DFT results

Q: What does r2SCAN give for tetragonal Mn5Co3 [P4/mmm]?
A: The volume of the conventional unit cell (Z = 1) is 98.00 Å³ and the volume per atom is 12.25 Å³.

Q: What does r2SCAN give for Na2Si2O5 [Pbcn]?
A: The volume of the conventional unit cell (Z = 4) is 492.1 Å³.

Task: estimate the r2SCAN result for rhombohedral Mg2NiCu3 [R-3m].
Answer: volume of the conventional unit cell (hexagonal axes, Z = 3) 246.7 Å³ and volume per atom 13.70 Å³

Q: What does HSE06 give for tetragonal As2O2Te [I4/mmm]?
A: The volume of the conventional unit cell (Z = 2) is 155.4 Å³.

Task: estimate the PBEsol result for Be3Sn [P-6m2].
Answer: volume of the conventional unit cell (Z = 1) 56.32 Å³ and volume per atom 14.08 Å³

Task: estimate the r2SCAN0 result for orthorhombic LaNi12B6 [Cmc21].
Answer: volume of the conventional unit cell 760.8 Å³ and number of atoms in the cell 76

Q: What does PBEsol give for rhombohedral Hf2VAl3 [R-3m]?
A: The volume of the conventional unit cell (hexagonal axes, Z = 3) is 304.4 Å³ and the volume per atom is 16.91 Å³.

Task: estimate the r2SCAN result for hexagonal CeCuPb [P63/mmc].
Answer: volume of the conventional unit cell (6 atoms) 151.3 Å³